First-principles data

When Nb$_6$O$_{16}$Sr (space group Amm2) is calculated with DFT (r2SCAN), the volume of the conventional unit cell (46 atoms) is 593.7 Å³.
We ran r²SCAN+rVV10 on GeSe$_4$Zn$_2$ (space group I$\bar{4}$2m) and found that its volume of the conventional unit cell is 335.7 Å³ and its number of atoms in the cell is 14.
When Be$_2$Mn (space group Fd$\bar{3}$m) is calculated with DFT (r2SCAN), the volume of the conventional unit cell is 224.4 Å³ and the number of atoms in the cell is 24.
When AlAs$_3$GaIn (space group P3m1) is calculated with DFT-PBE, the volume of the conventional unit cell (Z = 1) is 153.4 Å³.
We ran DFT-PBEsol on Ag$_4$In$_3$SbSn$_2$ (space group P3m1) and found that its volume of the conventional unit cell is 233.8 Å³ and its number of atoms in the cell is 10.
We ran DFT (LDA) on rock-salt TaC (space group Fm-3m) and found that its volume of the conventional unit cell (Z = 4) is 85.81 Å³ and its volume per atom is 10.73 Å³.
We ran DFT (r2SCAN) on Hf$_2$InN$_2$Zr (space group P6$_3$/mmc) and found that its volume of the conventional unit cell is 182.0 Å³ and its number of formula units Z is 2.
We ran hybrid DFT (HSE06) on Hf3Zr3GeSi2 (space group P-62m) and found that its volume of the conventional unit cell is 175.8 Å³ and its number of atoms in the cell is 9.